Simulation summary

Cr3Ni [Pm-3n] | DFT-PBEsol | volume of the unit cell (8 atoms) 87.66 Å³ | volume per atom 10.96 Å³
SrCaWO5 [P1] | mBEEF | unit cell volume 133.3 Å³ | number of formula units Z 1
Ni2Cu3 [Immm] | DFT-HSE06 (remark: doubtful) | unit cell volume (10 atoms) 118.1 Å³
TiNbAl6 [C2/m] | PET-OMAD-S (machine-learned potential) | unit cell volume (16 atoms) 250.0 Å³
PdPt3As8 [R-3] | DFT-r2SCAN | cell volume (hexagonal axes) 652.5 Å³ | number of atoms in the cell 36
YAuGe [P63mc] | DFT-r2SCAN | conventional cell volume (6 atoms) 125.6 Å³
AuInGeS4 [I-4] | DFT-r2SCAN | unit cell volume 337.5 Å³ | number of atoms in the cell 14
Mn5Co3PtNi [P4mm] | DFT-PBEsol | volume of the conventional unit cell (10 atoms) 119.7 Å³
Na4LiAu3O4 [Fmm2] | DFT-r2SCAN | volume of the conventional unit cell (Z = 4) 788.2 Å³
ferruccite (NaBF4) | DFT (LDA) | conventional cell volume (Z = 4) 260.2 Å³
PtC2O2Cl2 [Cmcm] | r²SCAN+D4 | cell volume (Z = 4) 661.9 Å³ | volume per atom 23.64 Å³
Sc8Co3Au3Cu2 [I4/mmm] | PET-OMat-S (machine-learned potential) | volume of the unit cell 561.8 Å³ | number of formula units Z 2 | volume per atom 17.55 Å³